Computed values

Task: estimate the optPBE-vdW result for Pt₂NiAg (P4/mmm).
Answer: magnetization M 0.31 μB/atom

Q: What does r²SCAN+rVV10 give for GeWO5 (P21)?
A: The magnetization M is 0.00 μB/atom.